First-principles data

ScAuIn (F-43m) / r²SCAN / wavenumber of the lowest-lying optical phonon at the Brillouin zone centre (negative if imaginary) 130.9 cm^-1 / linear CTE α_avg (300 K) 11.05 ×10⁻⁶ K⁻¹ / Grüneisen parameter at 300 K 1.704 / constant-pressure heat capacity (Cp) at 300 K 75.39 J/(mol K) / S at 298.15 K 121.26 J/(mol K)
Cs3In2Cl7 (I4/mmm) / r2SCAN+rVV10 / hull distance 72 meV per atom / cohesive energy of the solid 3.24 eV/atom / density of states at the Fermi level 0.16 per eV per atom / unenhanced Sommerfeld coefficient γ 4.7 mJ/(mol K²) / mass per unit volume 3.66 g/cm³
Mn3Co3Ni (I4mm) / PBEsol+DMFT (remark: not the ground state) / electronic specific heat coefficient 45.997 mJ/(mol K²)
Ti2MnB2 (P4/mbm) / r2SCAN, harmonic / r2SCAN ratio of the top to the bottom of the first phonon gap (1 if gapless) 1.28 / r2SCAN-calculated energy of zero-point motion 75.1 meV per atom / harmonic vibrational entropy at 298 K from r2SCAN 73.0 J/(mol K)
Cu2FeO4 (I41/amd) / r2SCAN+U / hull distance 100 meV per atom / density of states at the Fermi level 0.36 per eV per atom / unenhanced Sommerfeld coefficient γ 5.95 mJ/(mol K²) / mass per unit volume 5.34 g/cm³
Mg4VPt15 (P4/mmm) / r²SCAN / hull distance 1 meV per atom / cohesive energy of the solid 5.46 eV/atom / density of states at the Fermi level 0.84 per eV per atom / unenhanced Sommerfeld coefficient γ 39.8 mJ/(mol K²) / mass per unit volume 16.97 g/cm³ / formation energy E_f calculated with spin–orbit coupling (SOC) -0.594 eV/atom
Ti4WCu3 (P4/mmm) / PBEsol+DMFT / electronic specific heat coefficient 47.576 mJ/(mol K²)
indium monoxide (InO) (I4/mmm) / self-consistent phonons (a learned potential corrected by r2SCAN+rVV10, on DFT's structure as the potential relaxed it when warm) / temperature above which the structure is dynamically stable by SCPH with a machine-learning potential corrected to r2SCAN 0.0 K / anharmonicity measure σ^A at 600 K without zero-point motion (SCPH, r2SCAN-corrected potential) 0.31 / lowest cell-doubling ω_static (SCPH, 600 K, r2SCAN-corrected MLP) 44 cm^-1 / static frequency of the lowest Γ-point optical phonon at 600 K from SCPH with an r2SCAN-corrected potential 130 cm^-1 / lowest static mode wavenumber in the superlattice at 600 K from SCPH using an r2SCAN-corrected machine-learned force field 26 cm^-1 / SCPH vibrational entropy S_vib at 600 K (r2SCAN-corrected potential) 81.0 J/(mol K)
MnGaAlSe4 (I-4) / r2SCAN+rVV10 / constant-volume heat capacity at 50 K 56.0 J/(mol K) / constant-volume heat capacity at 100 K 106.4 J/(mol K) / constant-volume heat capacity at 200 K 148.4 J/(mol K) / constant-volume heat capacity at 298 K 161.7 J/(mol K) / constant-volume heat capacity at 600 K 171.5 J/(mol K) / constant-volume heat capacity at 1000 K 173.6 J/(mol K)
Ta2Ni (I4/mmm), fixed Ta2Pt cell / PBEsol+DMFT / electronic specific heat coefficient 8.427 mJ/(mol K²)
Ta6Mo3Ir (P2_1/m) / r²SCAN / hull distance 47 meV per atom / cohesive energy of the solid 7.47 eV/atom / density of states at the Fermi level 0.51 per eV per atom / unenhanced Sommerfeld coefficient γ 12.0 mJ/(mol K²) / mass per unit volume 15.53 g/cm³ / formation energy E_f calculated with spin–orbit coupling (SOC) -0.302 eV/atom
CrMo2S4 (C2/c) / r²SCAN / hull distance 15 meV per atom / cohesive energy of the solid 4.68 eV/atom / density of states at the Fermi level 0.13 per eV per atom / unenhanced Sommerfeld coefficient γ 2.10 mJ/(mol K²) / mass per unit volume 5.31 g/cm³
MnN (I4/m) / PBEsol+DMFT / electronic specific heat coefficient 5.200 mJ/(mol K²)
amorphous La46Hf31Al23 oxide / r2SCAN+rVV10 (remark: a learned potential made the glass) / S_vib(300 K) 2.65 k_B per atom / zero-point vibrational energy (ZPVE) 64.0 meV per atom
AlAsTe (Pca2_1) / r²SCAN / S_vib at 50 K 10.2 J/(mol K) / S_vib at 100 K 33.3 J/(mol K) / S_vib at 200 K 72.6 J/(mol K) / S_vib at 298 K 99.6 J/(mol K) / S_vib at 600 K 150.0 J/(mol K) / S_vib at 1000 K 187.8 J/(mol K)
Be7SiN6 (Pmm2) / r2SCAN, harmonic / r2SCAN ratio of the top to the bottom of the first phonon gap (1 if gapless) 1 / r2SCAN-calculated energy of zero-point motion 117.6 meV per atom / harmonic vibrational entropy at 298 K from r2SCAN 95 J/(mol K)
TiNiGeSi (Pmn2_1) / PBEsol+DMFT / electronic specific heat coefficient 2.712 mJ/(mol K²)
Fr3Pb4F12 (Im-3m) / r²SCAN / hull distance 45 meV per atom / density of states at the Fermi level 0.15 per eV per atom / unenhanced Sommerfeld coefficient γ 6.8 mJ/(mol K²) / mass per unit volume 6.61 g/cm³ / formation energy E_f calculated with spin–orbit coupling (SOC) -2.513 eV/atom
beta-diniobium nitride (Nb2N) / r²SCAN / hull distance 0.0 meV per atom / cohesive energy of the solid 6.94 eV/atom / density of states at the Fermi level 0.37 per eV per atom / unenhanced Sommerfeld coefficient γ 2.64 mJ/(mol K²) / mass per unit volume 8.21 g/cm³ [experiment: Nb2N (hexagonal, P63/mmc): density 8.31 g/cm³ (theoretical (X-ray) density)]
Al2B3P5 (Imm2) / PBEsol / wavenumber of the lowest-lying optical phonon at the Brillouin zone centre (negative if imaginary) 100.0 cm^-1 / linear CTE α_avg (300 K) 2.329 ×10⁻⁶ K⁻¹ / Grüneisen parameter at 300 K 0.415 / constant-pressure heat capacity (Cp) at 300 K 176.6 J/(mol K) / S at 298.15 K 153.7 J/(mol K)
Ba2P2Se6 (P21/c) / r2SCAN+rVV10 / constant-volume heat capacity at 50 K 104 J/(mol K) / constant-volume heat capacity at 100 K 167 J/(mol K) / constant-volume heat capacity at 200 K 212 J/(mol K) / constant-volume heat capacity at 298 K 229 J/(mol K) / constant-volume heat capacity at 600 K 244 J/(mol K) / constant-volume heat capacity at 1000 K 247 J/(mol K)
RuAuAl2 (P4/mmm) / r²SCAN / hull distance 14 meV per atom / cohesive energy of the solid 4.84 eV/atom / density of states at the Fermi level 0.26 per eV per atom / unenhanced Sommerfeld coefficient γ 2.48 mJ/(mol K²) / mass per unit volume 10.16 g/cm³ / formation energy E_f calculated with spin–orbit coupling (SOC) -0.629 eV/atom
BaGa5Si3 (P21/m) / a learned potential, harmonic, on a structure that the potential relaxed and DFT didn't / MLIP ratio of the top to the bottom of the first phonon gap (1 if gapless) 1 / ZPE (MLIP) 36.3 meV per atom / vibrational entropy at 298 K from a machine-learning potential 302.4 J/(mol K)
orthorhombic lanthanum titanium trioxide (LaTiO3) (Pnma) / r2SCAN+U / S_vib at 50 K 7.5 J/(mol K) / S_vib at 100 K 26.5 J/(mol K) / S_vib at 200 K 70.5 J/(mol K) / S_vib at 298 K 107.5 J/(mol K) / S_vib at 600 K 185.5 J/(mol K) / S_vib at 1000 K 247.0 J/(mol K)